Computed values

## TiNb2Ge6(001) [#21], 20.3 Å film
GGA-PBEsol results
surface formation energy: 2.09 J/m^2